Simulation summary

[derived from displacements and Berry phases for the dielectric response (r2SCAN+U)] kagome-staircase Ni3V2O8: mean wavenumber of the polar vibrational modes = 362 1/cm